* tin carbide (SnC) (space group P6_3mc): GGA-PBE volume of the unit cell (Z = 4) 131.5 Å³
* Mg2Sc2Pd3Pt9 (space group I4/mmm): MACE-MPA-0 (machine-learned potential) volume of the unit cell 510.5 Å³, number of atoms in the cell 32
* Ba2NiPdO6 (space group P3m1): PBEsol+U volume of the unit cell 138.4 Å³, number of formula units Z 1
* Ta2NbW2Mo4 (space group C2/m): MACE-MPA-0 (machine-learned potential) volume of the unit cell (Z = 2) 297.3 Å³
* KNaBiNbO6 (space group F-43m): GGA-PBEsol volume of the unit cell 529.9 Å³, number of atoms in the cell 40
* Na3Sb2Br9 (space group C2): r2SCAN+rVV10 volume of the unit cell (Z = 2) 884.2 Å³
* In4AlN5 (space group Cm): r²SCAN volume of the unit cell 864.0 Å³, number of formula units Z 6, volume per atom 14.40 Å³
* Cs2SnBrCl3I2 (space group Fmm2): r²SCAN volume of the unit cell (36 atoms) 1361 Å³
* BaInAs (space group P3m1): PET-MAD-S 1.6 (machine-learned potential) volume of the unit cell 98.24 Å³, number of atoms in the cell 3
* Cs2AuCl (space group Cmcm): GGA-PBEsol volume of the unit cell 640.3 Å³, number of atoms in the cell 16
* Mg3Ir2H4 (space group Cmmm): GGA-PBEsol volume of the unit cell 193.0 Å³, number of atoms in the cell 18, volume per atom 10.72 Å³
* InSc2N3 (space group I-4m2): GGA-PBEsol volume of the unit cell 175.1 Å³, number of formula units Z 2
* K2V2Br5Cl (space group Amm2): r²SCAN (remark: not the ground state) volume of the unit cell 589.8 Å³, number of formula units Z 2
* SrTaS3 (space group Pma2): r2SCAN+rVV10 volume of the unit cell 449.2 Å³, number of formula units Z 4, volume per atom 22.46 Å³
* La7Ni2B4C7 (space group I4/mmm): r²SCAN volume of the unit cell (40 atoms) 656.0 Å³
* MgTiInC (space group P-6m2): r²SCAN volume of the unit cell (8 atoms) 130.0 Å³
* Hf2RuPd (space group Fm-3m): TM volume of the unit cell 275.1 Å³, number of formula units Z 4, volume per atom 17.19 Å³
* Y2Cu2Sn (space group Cmmm): PET-OMat-S (machine-learned potential) volume of the unit cell (10 atoms) 212.0 Å³, volume per atom 21.20 Å³
* CaPb3 (space group Pm-3m): MACE-MPA-0 (machine-learned potential) volume of the unit cell (Z = 1) 121.4 Å³
* ZnNiGeO4 (space group Imma): r2SCAN+U volume of the unit cell 286.7 Å³, number of formula units Z 4
* beta-lead dioxide: rVV10 volume of the unit cell (Z = 2) 90.18 Å³
* Tb2NdMn11B4 (space group P6/mmm): GGA-PBE volume of the unit cell 237.6 Å³, number of atoms in the cell 18
* LaErO3 (space group P3m1): r²SCAN volume of the unit cell (Z = 1) 73.65 Å³
* ScTiSbO6 (space group P2_12_12): r2SCAN+rVV10 volume of the unit cell (Z = 4) 404.3 Å³
* Fe2CoNiB4 (space group Pm): PET-OMat-S (machine-learned potential) volume of the unit cell (Z = 1) 63.11 Å³
* Ir3AuSn4 (space group P63/mmc): r²SCAN volume of the unit cell (16 atoms) 323.4 Å³
* Sc2TaC2Br (space group P6_3/mmc): r²SCAN volume of the unit cell (12 atoms) 175.2 Å³, volume per atom 14.60 Å³
* RbNa3WO5 (space group C2/m): r²SCAN volume of the unit cell 602.4 Å³, number of formula units Z 4
* ZnIn2SnN4 (space group I-4): r2SCAN+rVV10 volume of the unit cell 230.3 Å³, number of formula units Z 2
* Y2IrCu3 (space group R-3m): r2SCAN+rVV10 volume of the unit cell (hexagonal axes, Z = 3) 299.0 Å³
* K3NaSn3Se8 (space group P4/nbm): revPBE+D3 volume of the unit cell 875.1 Å³, number of formula units Z 2
* HfZn3Ga3 (space group R-3m): PET-MAD-S 1.6 (machine-learned potential) volume of the unit cell (hexagonal axes) 374.2 Å³, number of atoms in the cell 21